Calculations on olivine cadmium orthogermanate with r2SCAN shifted to the HSE06 gap yield a n (E ∥ a, λ = 589 nm) of 1.92, a refractive index for 589 nm light polarised parallel to the b-axis of 1.94 and a RI at 589 nm (along c) of 1.96. Calculations on Sn2MnF6 in C2/c with r2SCAN+U shifted to the HSE06 gap yield a refractive index at 589 nm approximately along c* of 1.68, a refractive index for 589 nm light polarised parallel to the b-axis of 1.71 and a refractive index at 589 nm for light polarized at 4° to a of 1.72. Calculations on PtCs2Sb2 in Cmcm with r2SCAN+rVV10 shifted to the HSE06 gap yield a n (E ∥ a, λ = 589 nm) of 2.58, a refractive index for 589 nm light polarised parallel to the b-axis of 3.02 and a RI at 589 nm (along c) of 3.74. With r2SCAN shifted to the HSE06 gap, we obtain for TiSc2O5 in Cmcm a n (E ∥ a, λ = 589 nm) of 2.04, a refractive index for 589 nm light polarised parallel to the b-axis of 2.08 and a RI at 589 nm (along c) of 2.08. Calculations on BaP4O11 in P21/c with r2SCAN shifted to the HSE06 gap yield a refractive index for 589 nm light polarised parallel to the b-axis of 1.48, a RI at 589 nm (along c) of 1.49 and a refractive index n at 589 nm for polarisation normal to (100) of 1.51. Calculations on AcNpO6H2 in P-1 with r2SCAN shifted to the HSE06 gap+SOC yield a n (λ = 589 nm, E at 55° to c) of 1.83, a refractive index at 589 nm for light polarized at 27° to a of 2.06 and a n (λ = 589 nm, E at 54° to c) of 2.10. With r2SCAN+rVV10 shifted to the HSE06 gap, we obtain for Cs4Na2BiSb in P-6m2 a n_o(589 nm) of 3.03 and a RI at 589 nm (along c) of 3.34. With r2SCAN+rVV10 shifted to the HSE06 gap, we obtain for ThI2Cl2 in C2/m a refractive index for 589 nm light polarised parallel to the b-axis of 1.97, a refractive index at 589 nm for light polarized at 40° to a of 2.04 and a n (λ = 589 nm, E at 38° to c) of 2.23. Calculations on CaAlSiO4F in C2/c with r2SCAN shifted to the HSE06 gap yield a n (λ = 589 nm, E at 24° to c) of 1.64, a refractive index at 589 nm for light polarized at 48° to a of 1.65 and a refractive index for 589 nm light polarised parallel to the b-axis of 1.66. Calculations on FeCoNiF6 in P42nm with r2SCAN+U shifted to the HSE06 gap yield a n_o(589 nm) of 1.56 and a RI at 589 nm (along c) of 1.58. Calculations on Cs3GaSe3 in P21/c with r2SCAN+rVV10 shifted to the HSE06 gap yield a refractive index for 589 nm light polarised parallel to the b-axis of 2.13, a refractive index at 589 nm nearly parallel to a* of 2.15 and a n (λ = 589 nm, E at 3° to c) of 2.18. With r2SCAN+rVV10 shifted to the HSE06 gap, we obtain for NaMgNpCl6 in P-31c a n_o(589 nm) of 1.73 and a RI at 589 nm (along c) of 1.68. Calculations on PuCdRbTe3 in Cmcm with r2SCAN+rVV10 shifted to the HSE06 gap yield a n (E ∥ a, λ = 589 nm) of 2.90, a refractive index for 589 nm light polarised parallel to the b-axis of 2.52 and a RI at 589 nm (along c) of 2.82. Calculations on Te2S3Cl in P-1 with r2SCAN+rVV10 shifted to the HSE06 gap yield a refractive index at 589 nm for light polarized at 26° to a of 3.01, an index of refraction at 589 nm along a principal axis tilted 45° from b of 4.15 and an index of refraction at 589 nm along a principal axis tilted 47° from b of 5.31. With r2SCAN shifted to the HSE06 gap, we obtain for CuAg2LiCl4 in Pmn21 a n (E ∥ a, λ = 589 nm) of 1.83, a refractive index for 589 nm light polarised parallel to the b-axis of 1.87 and a RI at 589 nm (along c) of 1.87. With r2SCAN shifted to the HSE06 gap, we obtain for KLiS2O7 in P-1 an index of refraction at 589 nm along a principal axis tilted 20° from b of 1.57, a refractive index at 589 nm for light polarized at 34° to a of 1.58 and a n (λ = 589 nm, E at 37° to c) of 1.58. Calculations on KScPuBr6 in P-31c with r2SCAN+rVV10 shifted to the HSE06 gap yield a n_o(589 nm) of 1.14 and a RI at 589 nm (along c) of 1.88. Calculations on CoAgS2 in P63/mmc with r2SCAN shifted to the HSE06 gap yield a n_o(589 nm) of 3.72 and a RI at 589 nm (along c) of 3.82. With r2SCAN+U+rVV10 shifted to the HSE06 gap, we obtain for Fe2CuKCl8 in P-3 a n_o(589 nm) of 3.47 and a RI at 589 nm (along c) of 2.75. With r2SCAN+rVV10 shifted to the HSE06 gap, we obtain for AgLaSrSeS2 in Cmcm a n (E ∥ a, λ = 589 nm) of 2.63, a refractive index for 589 nm light polarised parallel to the b-axis of 2.57 and a RI at 589 nm (along c) of 2.59. With r2SCAN+U shifted to the HSE06 gap, we obtain for Pt2NiZnO6 in Cmmm a n (E ∥ a, λ = 589 nm) of 2.74, a refractive index for 589 nm light polarised parallel to the b-axis of 2.85 and a RI at 589 nm (along c) of 2.90. With r2SCAN+rVV10 shifted to the HSE06 gap, we obtain for CrCsP2Se4S3 in C2 a refractive index n for 589 nm light polarised normal to (001) of 2.46, a refractive index for 589 nm light polarised parallel to the b-axis of 2.60 and a n (E ∥ a, λ = 589 nm) of 2.74. With r2SCAN+rVV10 shifted to the HSE06 gap, we obtain for C4H12Cl2FeO4 in P21/c a refractive index at 589 nm for light polarized at 55° to a of 1.55, a n (λ = 589 nm, E at 26° to c) of 1.57 and a refractive index for 589 nm light polarised parallel to the b-axis of 1.62. Calculations on NpSr2Rb3O6 in C2/m with r2SCAN shifted to the HSE06 gap yield a refractive index at 589 nm approximately along c* of 1.80, a refractive index at 589 nm for light polarized at 6° to a of 1.83 and a refractive index for 589 nm light polarised parallel to the b-axis of 1.84. With r2SCAN shifted to the HSE06 gap, we obtain for KAgPdF6 in P312 a n_o(589 nm) of 1.89 and a RI at 589 nm (along c) of 1.60. Calculations on Tl2Pb2Ge2O7 in P-3m1 with r2SCAN shifted to the HSE06 gap yield a n_o(589 nm) of 2.17 and a RI at 589 nm (along c) of 2.16. Calculations on Ga4CO4 in Cmc21 with r2SCAN shifted to the HSE06 gap yield a n (E ∥ a, λ = 589 nm) of 1.95, a refractive index for 589 nm light polarised parallel to the b-axis of 1.91 and a RI at 589 nm (along c) of 1.95. Calculations on FeGe2O4 in Imma with r2SCAN+U shifted to the HSE06 gap yield a n (E ∥ a, λ = 589 nm) of 2.45, a refractive index for 589 nm light polarised parallel to the b-axis of 2.46 and a RI at 589 nm (along c) of 2.58. With r2SCAN shifted to the HSE06 gap, we obtain for Zn6Ba3Si4TeO20 in C2/m a refractive index for 589 nm light polarised parallel to the b-axis of 1.75, a refractive index at 589 nm for light polarized at 16° to a of 1.76 and a n (λ = 589 nm, E at 33° to c) of 1.78. With r2SCAN+rVV10 shifted to the HSE06 gap, we obtain for CuSrKBr4 in P21/m a refractive index for 589 nm light polarised parallel to the b-axis of 1.82, a n (λ = 589 nm, E at 41° to c) of 1.84 and a refractive index at 589 nm for light polarized at 23° to a of 1.86. With r2SCAN+rVV10 shifted to the HSE06 gap, we obtain for YAsS4 in P-1 a n (λ = 589 nm, E at 31° to c) of 2.40, an index of refraction at 589 nm along a principal axis tilted 25° from b of 2.51 and a refractive index at 589 nm nearly parallel to a* of 2.63. With r2SCAN+rVV10 shifted to the HSE06 gap, we obtain for Hg3SbI3 in Pm a refractive index for 589 nm light polarised parallel to the b-axis of 2.77, a n (E ∥ a, λ = 589 nm) of 3.15 and a refractive index n for 589 nm light polarised normal to (001) of 3.30.